First-principles data

According to r²SCAN, Bi$_{4}$Ti$_{3}$O$_{12}$ (BIT) (space group No. 12) has a bismuth 6s occupation number per atom of 1.8, a Bi 6s-band center vs. VBM (occupied states) of -8.89 eV, a bismuth 6p occupation number per atom of 1.3, a Bi 6p-band center vs. VBM (occupied states) of -4.15 eV, a titanium 3d occupation number per atom of 2.0 and a Ti 3d-band center vs. VBM (occupied states) of -3.74 eV.
At the r²SCAN level, Co2ZnB (space group No. 12) shows a cobalt 3d occupation number per atom of 7.9, a Co 3d-band center vs. E$_{F}$ (occupied states) of -2.50 eV, a zinc 3d occupation number per atom of 10, a Zn 3d-band center vs. E$_{F}$ (occupied states) of -7.55 eV, a boron 2p occupation number per atom of 2.8 and a B 2p-band center vs. E$_{F}$ (occupied states) of -5.45 eV.
According to r2SCAN+U, NiInO$_{3}$ (space group No. 62) has an oxygen 2p occupation number per atom of 4.9 and an O 2p-band center vs. E$_{F}$ (occupied states) of -3.23 eV.
According to r2SCAN+rVV10, Ag$_{2}$Pb$_{5}$Cl$_{12}$ (space group No. 12) has a silver 4d occupation number per atom of 9.9, an Ag 4d-band center vs. VBM (occupied states) of -1.87 eV, a lead 6s occupation number per atom of 2.0, a Pb 6s-band center vs. VBM (occupied states) of -7.11 eV, a lead 6p occupation number per atom of 1.2 and a chlorine 3p occupation number per atom of 5.5.
At the r²SCAN level, CuGe$_{2}$SiAs$_{4}$ (space group No. 42) shows a copper 3d occupation number per atom of 9.7, a Cu 3d-band center vs. E$_{F}$ (occupied states) of -3.44 eV, a germanium 4s occupation number per atom of 1.5, a Ge 4s-band center vs. E$_{F}$ (occupied states) of -9.74 eV, a germanium 4p occupation number per atom of 2.4 and a silicon 3p occupation number per atom of 2.4.
According to r2SCAN+rVV10, Ba$_{3}$Al$_{2}$Sb$_{4}$ (space group No. 12) has a barium 5p occupation number per atom of 6.0, a Ba 5p-band center vs. E$_{F}$ (occupied states) of -13.98 eV, an aluminum 3p occupation number per atom of 2.0, an antimony 5s occupation number per atom of 1.7, a Sb 5s-band center vs. E$_{F}$ (occupied states) of -9.04 eV and an antimony 5p occupation number per atom of 4.3.
At the r²SCAN level, ZnZrNb2O8 (space group P2) shows an oxygen 2p occupation number per atom of 4.9 and an O 2p-band center vs. VBM (occupied states) of -2.31 eV.
According to r²SCAN, HfZr$_{2}$IrAu$_{2}$Al$_{3}$ (space group No. 38) has a gold 5d occupation number per atom of 9.4, an Au 5d-band center vs. E$_{F}$ (occupied states) of -5.70 eV, an aluminum 3p occupation number per atom of 2.5 and an Al 3p-band center vs. E$_{F}$ (occupied states) of -3.29 eV.